{"compound": "MgMnCoPt", "space_group": "P-43m", "method": "r²SCAN", "volume of the conventional unit cell (Z = 4) [Å³]": 221.9}